Calculated properties

| Compound | Symmetry | Case | Functional | Remark | Result |
|---|---|---|---|---|---|
| Y2NiGaGe5 | Amm2 | - | r2SCAN meta-GGA | - | real relative permittivity (n² − k²) at 633 nm -0.01; imaginary part of the dielectric constant at a wavelength of 633 nm 17 |
| Ca3 Mg4 Zn4 | Immm, no. 71 | - | r2SCAN meta-GGA | - | density of states at the Fermi energy 0.61 per eV per atom |
| Mg2TeSe | I-42d | at 300 K | r2SCAN+rVV10 | - | lattice thermal conductivity (kL) 10 W/(m·K); monoisotopic lattice thermal conductivity 10 W/(m·K); lattice thermal conductivity κL for 100 nm grains 4.7 W/(m·K); phonon thermal diffusivity 7.7 mm²/s; volumetric heat capacity at constant volume 1.30 MJ/(m³ K); Cv-weighted anharmonic phonon linewidth as % of frequency 0.73 |
| Cu1 Ir1 S4 Sn1 | Imma, no. 74 | - | r2SCAN with spin–orbit coupling | The undoped crystal's own electrons and holes change the coefficient by 10 μV/K or more up to 10¹⁹ per cm³ at 900 K, and the second set's often at heavier doping and lower temperature too. Those values hang on the gap, and on giving electrons and holes the same relaxation time. r2SCAN usually makes a gap too narrow. HSE06 gives these bands a gap of 1.54 eV | thermoelectric power of the undoped crystal at 600 K with density-of-states scattering -754 μV/K; thermoelectric power of the undoped crystal at 900 K with density-of-states scattering -520 μV/K |
| Sc2AlSi2 | P4/mbm | (100) surface, 16.4 Å film | DFT (PBEsol) | - | surface energy σ 1.65 J m-2 |
| Ag2SeO4 | Fddd | Ag 3d5/2 core level | HSE06 hybrid DFT | - | core-level-to-VBM binding energy difference 364.00 eV |
| Ga2 Ni1 Rh1 | P4/mmm, no. 123 | - | r2SCAN meta-GGA | - | average interband ε₂ between 800 and 2500 nm 16 |
| Ba2CdGa7 | P-4m2 | - | r2SCAN with the coupling to phonons | - | Sommerfeld coefficient γ (r2SCAN, SOC-corrected where applicable) 8.44 mJ/(mol K²) |
| Ag2 Co1 Sc6 | Amm2, no. 38 | - | r2SCAN meta-GGA | - | Vzz at the Co nucleus 6.69 ×10²¹ V/m²; Co quadrupolar asymmetry parameter ηQ 0.28; Co quadrupolar coupling magnitude 68.0 MHz; highest nuclear quadrupole resonance frequency of cobalt 14.4 MHz; Vzz at the Ag nucleus -11.2 ×10²¹ V/m²; Ag quadrupolar asymmetry parameter ηQ 0.28 |
| Co1 Fe6 V1 | P4/mmm, no. 123 | - | r2SCAN meta-GGA | - | Vzz at the V nucleus 0.26 ×10²¹ V/m²; V quadrupolar asymmetry parameter ηQ 0.00; V quadrupolar coupling magnitude 0.324 MHz; highest nuclear quadrupole resonance frequency of vanadium 0.069 MHz; Vzz at the Co nucleus -0.42 ×10²¹ V/m²; Co quadrupolar asymmetry parameter ηQ 0.00 |
| Ba4Zr4Al14Te | P4/mmm | - | r2SCAN meta-GGA | - | bulk modulus 50 GPa |
| Cs4 Hf1 Se4 | I-42m, no. 121 | - | HSE06 hybrid DFT | - | calculated VBM–CBM gap 3.69 eV |